Calculated properties

- C9H6Cu3O9 (space group P21/m): r²SCAN+rVV10 shifted to the HSE06 gap refractive index n (λ → ∞) 1.79, ε_inf 3.22, n(589 nm) 1.83, long-wavelength birefringence 0.337, birefringence at 589 nm 0.368, V-number 27
- CaNiPt2 (space group R-3m): r2SCAN ρλ along the worst axis 28.8 ×10⁻¹⁶ Ω m², degree of spin polarization of the current -6 %
- ordered In0.125Al0.875N (space group Cm), positive charge carriers (holes): r²SCAN + SOC Seebeck coefficient (1e+18 cm⁻³ doping, 300 K) 676 μV K⁻¹, Seebeck coefficient (1e+19 cm⁻³ doping, 300 K) 479 μV K⁻¹, Seebeck coefficient (1e+20 cm⁻³ doping, 300 K) 289 μV K⁻¹, Seebeck coefficient (1e+21 cm⁻³ doping, 300 K) 137 μV K⁻¹
- film of chalcopyrite MgGeP2 (001) on tetragonal InGaAs2 (001) [zincblende (100)]: r²SCAN+rVV10 with dielectric-dependent hybrid r²SCAN band edges (remark: not checked against measurements) band offset VBM(MgGeP2) − VBM(InGaAs2) -0.82 eV, band offset CBM(MgGeP2) − CBM(InGaAs2) 0.85 eV
- C12H11BrN2O2 (space group P-1): r²SCAN+rVV10 energy separation ΔE to the next valence band 0.23 eV
- BaF5V (space group P212121): r²SCAN+U maximum local spin magnetic moment μ_spin within a sphere 1.50 Bohr magnetons, splitting between spin-up and spin-down bands averaged over the top 1 eV of filled states 0.002 eV, mean spin splitting ⟨ΔE_s⟩ of the empty bands (lowest 1 eV) 0.001 eV, stabilization energy of the best altermagnetic state over the best competing magnetic state 0.1 meV per magnetic atom
- CrTe4V (space group P2/m): r²SCAN+rVV10 cell volume per atom 26.2 Å^3/atom
- ilmenite-type ZnSnO3 (space group R-3): PBEsol lowest q = 0 optical phonon frequency ν_opt (minus sign if imaginary) 115.2 cm⁻¹, average κ_L at 300 K 6.802 W/mK, in-plane (⊥ c) lattice thermal conductivity at 300 K 7.208 W/mK, c-axis phonon thermal conductivity κ_ph at T = 300 K 5.990 W/mK, orientation-averaged phonon thermal conductivity at 300 K for isotopically pure material 6.879 W/mK